Calculated properties

N1 S2 Y3 (P-3m1, No. 164); r²SCAN; unit-cell volume (6 atoms): 112.7 Å³
Y3SiTe6 (P2/m); r2SCAN+rVV10; unit-cell volume: 678.2 Å³; number of atoms in the cell: 20
Bi1 Cl3 (P2_1/m, No. 11); r2SCAN+D4; unit-cell volume (8 atoms): 207.8 Å³; volume per atom: 25.98 Å³
MnReCl6 (R-3); r2SCAN+U; unit-cell volume (hexagonal axes, Z = 3): 545.5 Å³
P2 Pd8 Te1 (C2/m, No. 12); r²SCAN; unit-cell volume (Z = 2): 341.0 Å³
Au1 La1 (Pnma, No. 62); r²SCAN; unit-cell volume (8 atoms): 220.9 Å³
CrSBr (I41md); PBE; unit-cell volume (Z = 8): 528.2 Å³
Co3 Ga1 Pr3 (Cmcm, No. 63); PBE; unit-cell volume (Z = 4): 583.8 Å³
S1 Ta1 Te3 Zr1 (P3m1, No. 156); r2SCAN+D3(BJ); unit-cell volume (Z = 1): 161.5 Å³
Ir1 O3 Ti1 (R3c, No. 161); SevenNet-l3i5 (machine-learned potential); unit-cell volume (hexagonal axes): 322.9 Å³; number of atoms in the cell: 30; volume per atom: 10.76 Å³
HfSiO4 (R-3m); SevenNet-l3i5 (machine-learned potential); unit-cell volume (hexagonal axes): 168.3 Å³; number of atoms in the cell: 18
Cs2 O1 (P4_2/mnm, No. 136); r2SCAN+rVV10; unit-cell volume (6 atoms): 202.1 Å³
In1 N1 (P-6m2, No. 187); LDA; unit-cell volume (2 atoms): 25.18 Å³
chalcopyrite CuAlSe2; LDA; unit-cell volume (16 atoms): 330.4 Å³; volume per atom: 20.65 Å³
Hf1 S3 Se1 Ta1 (Cm, No. 8); rev-vdW-DF2; unit-cell volume (Z = 2): 253.4 Å³
Mg2BN2Br (C2/c); r²SCAN; unit-cell volume: 370.6 Å³; number of atoms in the cell: 24
Al3 Rh1 Sn2 Zr3 (P-62m, No. 189); PBEsol; unit-cell volume (Z = 1): 170.8 Å³
Ag1 Al3 Ga2 Mg3 (P-62m, No. 189); PBEsol; unit-cell volume: 163.8 Å³; number of formula units Z: 1; volume per atom: 18.20 Å³
As2 Hg1 O6 (P-31m, No. 162); PET-OMat-S (machine-learned potential); unit-cell volume: 108.7 Å³; number of formula units Z: 1; volume per atom: 12.08 Å³
CoPtSi4 (P4/mmm); LAK; unit-cell volume: 85.45 Å³; number of formula units Z: 1
rock-salt AgCl (Fm-3m); r²SCAN; unit-cell volume: 170.5 Å³; number of formula units Z: 4
MnGeO3 (Pbca); RPBE; unit-cell volume: 1072 Å³; number of formula units Z: 16; volume per atom: 13.40 Å³
Ag2 Pd3 Zn1 (P4/mmm, No. 123); SevenNet-0 (machine-learned potential); unit-cell volume (Z = 1): 96.01 Å³
Au1 In3 Pd1 (P2/m, No. 10); PBEsol; unit-cell volume (10 atoms): 207.0 Å³
Ag1 Mg1 O2 (Cmmm, No. 65); MACE-MPA-0 (machine-learned potential); unit-cell volume: 182.0 Å³; number of atoms in the cell: 16
Au3 Y4 Zn1 (P4/mmm, No. 123); r2SCAN+rVV10; unit-cell volume: 180.8 Å³; number of atoms in the cell: 8
Ag1 O4 Pb1 Sc1 (I-4, No. 82); SevenNet-l3i5 (machine-learned potential); unit-cell volume (14 atoms): 272.5 Å³
As3 Ga1 In5 Sb3 (Pmm2, No. 25); SevenNet-l3i5 (machine-learned potential); unit-cell volume (Z = 1): 382.9 Å³
Ag1 Al1 Au3 (Cm, No. 8); PET-OMAD-S (machine-learned potential); unit-cell volume (Z = 2): 164.3 Å³
wurtzite SiGe (P63mc); RPBE; unit-cell volume: 90.20 Å³; number of formula units Z: 2
Rb2MgSiS4 (I-42m); r2SCAN+D3(BJ)-ATM+SOC; unit-cell volume (Z = 2): 399.6 Å³
Cs2 Se3 V1 (C2/m, No. 12); r2SCAN+rVV10; unit-cell volume (24 atoms): 875.8 Å³